Q: What does Stillinger-Weber (force field) give for CdHgTe2 (P3m1)?
A: The volume of the unit cell is 406.1 Å³ and the number of formula units Z is 3.

Task: estimate the WC result for RbZn2Br5 (C2).
Answer: volume of the conventional unit cell (Z = 2) 496.1 Å³